First-principles data

Pd2AuInSn (space group P3m1, trigonal)
functional: r2SCAN-L
unit cell volume: 99.25 Å³
number of formula units Z: 1

CsKSeS (space group P3m1, trigonal)
functional: WC
unit cell volume: 145.7 Å³
number of formula units Z: 1